Computed values

Q: What does GGA-PBEsol give for NbW₂Mo (Cmm2)?
A: The unit cell volume is 128.0 Å³ and the number of atoms in the cell is 8.

Q: What does r²SCAN give for MgZn₂MnS₄ (I4̄2m)?
A: The unit cell volume is 334.1 Å³, the number of atoms in the cell is 16 and the volume per atom is 20.88 Å³.

Q: What does r²SCAN give for CuPdO₂ (Pmmm)?
A: The unit cell volume is 186.4 Å³ and the number of atoms in the cell is 16.

Task: estimate the r²SCAN result for Ti₈CN₃ (C2/m).
Answer: unit cell volume 301.2 Å³, number of atoms in the cell 24 and volume per atom 12.55 Å³

Task: estimate the r²SCAN result for Ca₂TeS (R3̄m).
Answer: unit cell volume (hexagonal axes) 330.2 Å³, number of formula units Z 3 and volume per atom 27.52 Å³

Q: What does r²SCAN give for TaW₂Ge (P4/nmm)?
A: The unit cell volume is 129.3 Å³ and the number of atoms in the cell is 8.

Task: estimate the r²SCAN result for Tl₃ScF₆ (Imm2).
Answer: unit cell volume (20 atoms) 368.8 Å³ and volume per atom 18.44 Å³

Task: estimate the PET-OMAD-S (machine-learned potential) result for Nb₂C (P3̄m1).
Answer: unit cell volume 41.49 Å³ and number of atoms in the cell 3

Task: estimate the DFT-LDA result for Ni3Sn (P63/mmc).
Answer: unit cell volume 96.43 Å³, number of atoms in the cell 8 and volume per atom 12.05 Å³

Task: estimate the PET-OMat-S (machine-learned potential) result for Sc₆MnAs₂ (P6̄2m).
Answer: unit cell volume 180.5 Å³ and number of formula units Z 1

Q: What does HSE give for K₄SrCr₃O₁₂ (P3̄)?
A: The unit cell volume is 722.4 Å³ and the number of formula units Z is 2.

Q: What does r²SCAN give for PtAg2S (Cmcm)?
A: The unit cell volume (Z = 4) is 281.9 Å³.

Task: estimate the r2SCANh result for FeB₂ (Pnma).
Answer: unit cell volume (Z = 4) 83.76 Å³

Task: estimate the SevenNet-l3i5+D3(BJ) (machine-learned potential) result for Y₄Hf₂ZrO₁₂ (P1).
Answer: unit cell volume 251.9 Å³ and number of formula units Z 1

Q: What does r²SCAN give for CuRh₅Se₈ (F4̄3m)?
A: The unit cell volume (56 atoms) is 1096 Å³ and the volume per atom is 19.57 Å³.

Q: What does r²SCAN give for Mg₃La₃Pt₂Ag (P6̄2m)?
A: The unit cell volume is 217.7 Å³, the number of atoms in the cell is 9 and the volume per atom is 24.19 Å³.